Computed values

We ran r2SCAN meta-GGA on ScPd2Si (Cmcm) and found that its average interband ε₂ between 800 and 2500 nm is 26.

When Fe5Al3 (Cmmm) is calculated with r2SCAN meta-GGA, the average interband ε₂ between 800 and 2500 nm is 23.

When Zr3Ir2Zn (Pmma) is calculated with r2SCAN meta-GGA, the average interband ε₂ between 800 and 2500 nm is 34.

When Nb2Pd8Ge (Immm) is calculated with r2SCAN meta-GGA, the average interband ε₂ between 800 and 2500 nm is 31.

We ran r2SCAN meta-GGA on Zr3VFe4 (P4/mmm) and found that its average interband ε₂ between 800 and 2500 nm is 30.

We ran r2SCAN meta-GGA on Ta5Cu4Ge4 (I4/m) and found that its average interband ε₂ between 800 and 2500 nm is 37.

When Sc2ZrCo (P4/mmm) is calculated with r2SCAN meta-GGA, the average interband ε₂ between 800 and 2500 nm is 35.

When CeTcAsN (P4/nmm) is calculated with r2SCAN meta-GGA, the average interband ε₂ between 800 and 2500 nm is 20.

When Ba2Pt5P (I4mm) is calculated with r2SCAN meta-GGA, the average interband ε₂ between 800 and 2500 nm is 12.

We ran r²SCAN+rVV10 on Y4PtTe2S (P2/m) and found that its average interband ε₂ between 800 and 2500 nm is 18.

When Y2Cu4GeSi3 (P-4m2) is calculated with r2SCAN meta-GGA, the average interband ε₂ between 800 and 2500 nm is 24.

We ran r2SCAN meta-GGA on Y4Ni2InSn4 (C2/m) and found that its average interband ε₂ between 800 and 2500 nm is 27.

When La2RhPdZn (P2_1/m) is calculated with r2SCAN meta-GGA, the average interband ε₂ between 800 and 2500 nm is 38.

We ran r2SCAN meta-GGA on Ti5CSb3 (P63/mcm) and found that its average interband ε₂ between 800 and 2500 nm is 35.

We ran r2SCAN meta-GGA on HfRh2 (Cmmm) and found that its average interband ε₂ between 800 and 2500 nm is 35.

When ScPt2Ga2 (P2_1/m) is calculated with r2SCAN meta-GGA, the average interband ε₂ between 800 and 2500 nm is 27.